Simulation summary

PET-OMat-S (machine-learned potential) run on SnNi₂La₂SiN₂ [P4mm, #99] finished: elastic modulus C44 = 67.15 GPa, ν (Hill average) = 0.303, polycrystalline longitudinal elastic wave velocity v_l = 5.144 km s⁻¹, S-wave velocity of the polycrystalline material = 2.733 km s⁻¹, θ_D^el = 354.8 K
PET-OMat-S (machine-learned potential) run on Pt₂CoPd [P4/mmm, #123] finished: elastic modulus C44 = 91.86 GPa, ν (Hill average) = 0.332, polycrystalline longitudinal elastic wave velocity v_l = 4.309 km s⁻¹, S-wave velocity of the polycrystalline material = 2.160 km s⁻¹, θ_D^el = 295.6 K
PET-OMat-S (machine-learned potential) run on AlZnPTe [R3m, #160] finished: elastic modulus C44 = 23.96 GPa, ν (Hill average) = 0.283, polycrystalline longitudinal elastic wave velocity v_l = 4.865 km s⁻¹, S-wave velocity of the polycrystalline material = 2.677 km s⁻¹, θ_D^el = 305.1 K
LDA run on NiGe₂ [Fm-3m, #225] finished: elastic modulus C44 = 37.99 GPa, ν (Hill average) = 0.376, polycrystalline longitudinal elastic wave velocity v_l = 4.879 km s⁻¹, S-wave velocity of the polycrystalline material = 2.178 km s⁻¹, θ_D^el = 298.2 K